Simulation summary

Calculations on Ti2Nb6GaB7 in Cm (close pair) with r2SCAN yield a minimum Ga–Ga separation of 2.245 angstrom.